Calculated properties

Formula	Space group	Theory	Reflectivity at 450 nm [%]	Reflectivity at 550 nm [%]	Reflectivity at 633 nm [%]	Reflectivity at 650 nm [%]
intermetallic Sc₂MgAu₃	P3̄m1	r2SCAN	38	42	60	63
intermetallic HfPd₃	R3̄m	r2SCAN	59	56	53	52
La₂Rh₃GaGe₄ (lanthanum rhodium gallium germanide)	P4̄m2	r2SCAN	44	46	51	53
intermetallic CaYCuAu	Amm2	r2SCAN	46	59	68	68